Calculations on InGaAs₂(100) [zincblende (110)] with an indium phosphide (110) overlayer, lattice match 3 with r2SCAN+rVV10 yield a W_sep of 0.92 J m-2, a smallest atom-to-atom distance between the two slabs of 2.35 angstrom and an interfacial dipole step Δ_dip of -0.11 eV.

With r2SCAN, we obtain for ZnPd₆Mn₃ (space group P-1, #2) a 3d-projected electron count per Mn site in the occupied bands of 5.4, a manganese 3d band centre (filled states only, Fermi level at zero) of -3.18 eV, a 4d-projected electron count per Pd site in the occupied bands of 9.4, a palladium 4d band centre (filled states only, Fermi level at zero) of -2.88 eV, a 3d-projected electron count per Zn site in the occupied bands of 10 and a zinc 3d band centre (filled states only, Fermi level at zero) of -7.12 eV.

Calculations on electrons in the conduction band of TiAg₂BaF₈ (space group P2/m, #10) with HSE06 with spin–orbit coupling (remark: The electrons are so heavy that they may hop rather than move in bands, which the calculation assumes) yield a thermoelectric power (TEP) at 900 K with doping of 1e+18 per cubic centimetre of -838 uV/K, a thermoelectric power (TEP) at 900 K with doping of 1e+19 per cubic centimetre of -640 uV/K, a thermoelectric power (TEP) at 900 K with doping of 1e+20 per cubic centimetre of -441 uV/K and a thermoelectric power (TEP) at 900 K with doping of 1e+21 per cubic centimetre of -244 uV/K.

With r2SCAN with spin–orbit coupling, we obtain for holes in ZnGe(PO4)2 (space group C2/m) a thermoelectric power (TEP) at 900 K with doping of 1e+18 per cubic centimetre of 720 uV/K, a thermoelectric power (TEP) at 900 K with doping of 1e+19 per cubic centimetre of 522 uV/K, a thermoelectric power (TEP) at 900 K with doping of 1e+20 per cubic centimetre of 326 uV/K and a thermoelectric power (TEP) at 900 K with doping of 1e+21 per cubic centimetre of 147 uV/K.

With r2SCAN+rVV10, we obtain for Ag₄SbTe₄ (space group C2/m, #12) an unscreened Drude plasma frequency ħω_p of 2.65 eV, a lowest of the three principal unscreened plasma energies of 1.20 eV, a lowest bulk plasmon energy of 14.25 eV, a solar absorptance α_s (opaque) of 51 %, a T_vis of a 10 nm film of 20 % and a width of the hyperbolic region of 0.37 eV.

Calculations on Al₃FeMn₂ (space group P4/mmm, #123) (+2.25% shear, axes [001] and [110]) with optB86b-vdW yield a DOS within ~0.2 eV of E_F of 0.729 states/eV per atom, a near-E_F spin polarization of -44.23 % and a maximum local spin moment of 2.004 Bohr magnetons.

Calculations on low-cristobalite AlPO4 (space group C2221) with WC (remark: doubtful: it includes the strain energy of another functional's geometry) yield an E − E(P6422) of -12.05 meV per atom.

With HSE06, we obtain for BiAuTe (space group C2/c, #15) a calculated VBM–CBM gap of 0.47 eV.

With HISS, we obtain for bcc Na ((111) biaxial strain, ε = -2.25%) a DOS within ~0.2 eV of E_F of 0.409 states/eV per atom and an average Fermi velocity of 12.10 10⁵ m/s.

With r2SCAN, we obtain for V₄Cu₃AgO₁₂ (space group Im-3, #204) a vanadium electric field gradient (EFG) asymmetry parameter of 0.00, a size of the V NMR quadrupolar coupling C_Q of 2.52 MHz, a frequency of the uppermost V NQR line of 0.541 MHz, a principal EFG component V_zz at the O site of -2.84 ×10²¹ V/m², an oxygen electric field gradient (EFG) asymmetry parameter of 0.29 and a size of the O NMR quadrupolar coupling C_Q of 1.76 MHz.

Calculations on MnMgSi₂O₆ (space group C2/c, #15) (600 K) with r2SCAN+U yield a median velocity of phonons carrying heat along the worst-conducting direction of 2.4 km s⁻¹ and a median τ of heat-carrying phonons along the direction of lowest κ of 1.7 ps.

With r2SCAN+rVV10, we obtain for In₄CdSb₄S (space group R3m, #160) a cadmium 4d density of states at the Fermi energy per eV per cadmium atom of 0.00, an indium 5s density of states at the Fermi energy per eV per indium atom of 0.00, an indium 5p density of states at the Fermi energy per eV per indium atom of 0.001, an antimony 5s density of states at the Fermi energy per eV per antimony atom of 0.00, an antimony 5p density of states at the Fermi energy per eV per antimony atom of 0.005 and a sulfur 3p density of states at the Fermi energy per eV per sulfur atom of 0.00.

With r2SCAN with spin–orbit coupling, we obtain for electrons in the conduction band of BaMgC₂O₆ (space group R-3m, #166) a maximum PF/τ at 300 K of 6.4 ×10¹⁰ W/(m K² s), a maximum PF/τ at 600 K of 20 ×10¹⁰ W/(m K² s) and a maximum PF/τ at 900 K of 36 ×10¹⁰ W/(m K² s).

Calculations on a 2D slab of BiSbSe₂Te (space group P2₁/m, #11) (1 ML) with LDA yield a cleavage energy E_cl of 0.29 J m-2.

Calculations on ScB12 (space group Fm-3m) with r2SCAN yield a bulk modulus B_0 of 224 GPa.

With r2SCAN+rVV10, we obtain for TmAsS (space group Pnma) a formation energy from the elements of -1.82 eV per atom.